First-principles data

## 33R-SiC (R3m), -1% biaxial strain in the (11-20) plane
DFT-PBEsol results
theoretical energy gap: 1.76 eV
experiment: unstrained SiC (33R, R3m): band gap 3.0 eV (4.2 K)

## LaPtGe2Si (I4mm, No. 107)
DFT-HSE06 results
theoretical energy gap: 0.00 eV

## HfZrAu2Al2 (Amm2, No. 38)
DFT-HSE06 results
theoretical energy gap: 0.00 eV

## ScCo2Sn (Fm-3m, No. 225), at 15 GPa
DFT-HSE06 results
theoretical energy gap: 0.00 eV

## Ru8Al3Ge4Si3 (P4/nmm)
DFT-r2SCAN results
theoretical energy gap: 0.00 eV

## Cs2Sb2TeSe3 (P-1, No. 2)
DFT-HSE06 results
theoretical energy gap: 1.97 eV

## AgAl3As2Te2 (P-4m2), +0.8% biaxial strain in the (100) plane
r²SCAN+D3(BJ) results
theoretical energy gap: 1.16 eV

## HfBi2 (P4/nmm, No. 129)
vdW-DF-cx results
theoretical energy gap: 0.00 eV

## TaV7 (I4/mmm), +1.5% shear strain between [001] and [100]
HSE12s+SOC results
theoretical energy gap: 0.00 eV

## TlAlPAs (Cm, No. 8)
DFT-HSE06 results
theoretical energy gap: 0.86 eV

## Bi2GaO4F (C2/m)
DFT-HSE06 results
theoretical energy gap: 3.43 eV

## RhPt3 (R-3m, No. 166), (11-20) surface plane, 12.4 Å film
DFT-HSE06 results
theoretical energy gap: 0.00 eV

## ScGaGeTe (P21/m, No. 11), 2 + 2 superlattice
GAM results
theoretical energy gap: 0.00 eV

## BaSnP2 (C2/c, No. 15)
r²SCAN+rVV10 results
theoretical energy gap: 1.24 eV

## Y2Cr3O12 (Pba2)
DFT-r2SCAN results
theoretical energy gap: 2.42 eV

## Na2ThSb2 (P-3m1, No. 164)
DFT-HSE06 results
theoretical energy gap: 1.25 eV